r2SCAN + SOC gives hexagonal Ag1 Ba1 Sb1 [P63/mmc] (remark: The undoped crystal's own electrons and holes change the coefficient by 10 μV/K or more up to 10¹⁸ per cm³ at 300 K, up to 10¹⁹ at 600 K and up to 10¹⁹ at 900 K, and the second set's often at heavier doping and lower temperature too. Those values hang on the gap, and on giving electrons and holes the same relaxation time. r2SCAN usually makes a gap too narrow. HSE06 gives these bands a gap of 0.33 eV) an intrinsic σ/τ along the a axis at 300 K of 0.21 ×10¹⁸ per Ω m s, an intrinsic σ/τ along the a axis at 600 K of 1.6 ×10¹⁸ per Ω m s, an intrinsic σ/τ along the a axis at 900 K of 4.2 ×10¹⁸ per Ω m s, a σ_cc/τ at zero doping and T = 300 K of 0.034 ×10¹⁸ per Ω m s, a σ_cc/τ at zero doping and T = 600 K of 0.30 ×10¹⁸ per Ω m s and a σ_cc/τ at zero doping and T = 900 K of 0.80 ×10¹⁸ per Ω m s.

r2SCAN + SOC predicts that W3MoSe4S4 [P-6m2] (remark: The undoped crystal's own electrons and holes change the coefficient by 10 μV/K or more up to 10¹⁹ per cm³ at 900 K, and the second set's often at heavier doping and lower temperature too. Those values hang on the gap, and on giving electrons and holes the same relaxation time. r2SCAN usually makes a gap too narrow. HSE06 gives these bands a gap of 0.95 eV) has an intrinsic σ/τ along the a axis at 600 K of 0.0079 ×10¹⁸ per Ω m s and an intrinsic σ/τ along the a axis at 900 K of 0.14 ×10¹⁸ per Ω m s.

HSE06 + SOC gives monoclinic Cu1 Mo2 O8 Sb1 [C2/c] an intrinsic conductivity per unit relaxation time (σ/τ) along the best-conducting principal axis at T = 900 K of 0.0023 ×10¹⁸ per Ω m s, a second-largest eigenvalue of the σ/τ tensor at zero doping and 900 K of 0.00099 ×10¹⁸ per Ω m s and an undoped conductivity-to-relaxation-time ratio in the third most conductive principal direction at 900 K of 0.00023 ×10¹⁸ per Ω m s.

r2SCAN + SOC gives ThCu2Si2 [I4/mmm] (remark: The undoped crystal's own electrons and holes change the coefficient by 10 μV/K or more up to 10²¹ per cm³ at 300 K, up to 10²¹ at 600 K and up to 10²¹ at 900 K, and the second set's often at heavier doping and lower temperature too. Those values, of which some even have their sign reversed, hang on the overlap, and on giving electrons and holes the same relaxation time. r2SCAN can close a real gap) an intrinsic σ/τ along the a axis at 300 K of 310 ×10¹⁸ per Ω m s, an intrinsic σ/τ along the a axis at 600 K of 310 ×10¹⁸ per Ω m s, an intrinsic σ/τ along the a axis at 900 K of 310 ×10¹⁸ per Ω m s, a σ_cc/τ at zero doping and T = 300 K of 170 ×10¹⁸ per Ω m s, a σ_cc/τ at zero doping and T = 600 K of 190 ×10¹⁸ per Ω m s and a σ_cc/τ at zero doping and T = 900 K of 200 ×10¹⁸ per Ω m s.

HSE06 + SOC gives cubic As8 Ga7 In1 [F-43m] a 600 K conductivity-to-relaxation-time ratio (undoped) of 0.00020 ×10¹⁸ per Ω m s and a 900 K conductivity-to-relaxation-time ratio (undoped) of 0.0092 ×10¹⁸ per Ω m s.

r2SCAN + SOC gives 3R-calcium digermanide [R-3m] (remark: The undoped crystal's own electrons and holes change the coefficient by 10 μV/K or more up to 10²⁰ per cm³ at 300 K, up to 10²⁰ at 600 K and up to 10²⁰ at 900 K, and the second set's often at heavier doping and lower temperature too. Those values, of which some even have their sign reversed, hang on the overlap, and on giving electrons and holes the same relaxation time. r2SCAN can close a real gap) a 300 K conductivity-to-relaxation-time ratio (undoped) of 71 ×10¹⁸ per Ω m s, a 600 K conductivity-to-relaxation-time ratio (undoped) of 72 ×10¹⁸ per Ω m s and a 900 K conductivity-to-relaxation-time ratio (undoped) of 74 ×10¹⁸ per Ω m s.

r2SCAN + SOC gives Ba2SrSnO [Imma] (remark: The undoped crystal's own electrons and holes change the coefficient by 10 μV/K or more up to 10¹⁹ per cm³ at 300 K, up to 10²⁰ at 600 K and up to 10²⁰ at 900 K, and the second set's often at heavier doping and lower temperature too. Those values, of which some even have their sign reversed, hang on the overlap, and on giving electrons and holes the same relaxation time. r2SCAN can close a real gap. HSE06 gives these bands no gap) a 300 K conductivity-to-relaxation-time ratio (undoped) of 2.1 ×10¹⁸ per Ω m s, a 600 K conductivity-to-relaxation-time ratio (undoped) of 4.7 ×10¹⁸ per Ω m s and a 900 K conductivity-to-relaxation-time ratio (undoped) of 7.6 ×10¹⁸ per Ω m s.

HSE06 + SOC gives tetragonal Pt4 S3 Se1 [P-4m2] a 900 K conductivity-to-relaxation-time ratio (undoped) of 0.0017 ×10¹⁸ per Ω m s.

HSE06 + SOC predicts that fcc scandium trihydride has a 300 K conductivity-to-relaxation-time ratio (undoped) of 160 ×10¹⁸ per Ω m s, a 600 K conductivity-to-relaxation-time ratio (undoped) of 160 ×10¹⁸ per Ω m s and a 900 K conductivity-to-relaxation-time ratio (undoped) of 170 ×10¹⁸ per Ω m s.

r2SCAN + SOC predicts that orthorhombic As2 K2 Pt1 [Cmcm] (remark: The undoped crystal's own electrons and holes change the coefficient by 10 μV/K or more up to 10¹⁸ per cm³ at 300 K, up to 10²⁰ at 600 K and up to 10²⁰ at 900 K, and the second set's often at heavier doping and lower temperature too. Those values hang on the gap, and on giving electrons and holes the same relaxation time. r2SCAN usually makes a gap too narrow. HSE06 gives these bands a gap of 0.86 eV) has a σ_cc/τ at zero doping and T = 300 K of 0.042 ×10¹⁸ per Ω m s, a σ_cc/τ at zero doping and T = 600 K of 2.5 ×10¹⁸ per Ω m s and a σ_cc/τ at zero doping and T = 900 K of 10 ×10¹⁸ per Ω m s.

r2SCAN + SOC predicts that monoclinic Ba1 Mg3 Sn2 [C2/m] (remark: The undoped crystal's own electrons and holes change the coefficient by 10 μV/K or more up to 10²¹ per cm³ at 300 K, up to 10²¹ at 600 K and up to 10²¹ at 900 K, and the second set's often at heavier doping and lower temperature too. Those values hang on the overlap, and on giving electrons and holes the same relaxation time. r2SCAN can close a real gap. HSE06 gives these bands no gap) has an undoped conductivity-to-relaxation-time ratio in the third most conductive principal direction at 300 K of 52 ×10¹⁸ per Ω m s, an undoped conductivity-to-relaxation-time ratio in the third most conductive principal direction at 600 K of 50 ×10¹⁸ per Ω m s and an undoped conductivity-to-relaxation-time ratio in the third most conductive principal direction at 900 K of 47 ×10¹⁸ per Ω m s.

r2SCAN + SOC predicts that orthorhombic Cu3 S2 Se2 Ta1 [Cmm2] has a 900 K conductivity-to-relaxation-time ratio (undoped) of 0.00012 ×10¹⁸ per Ω m s.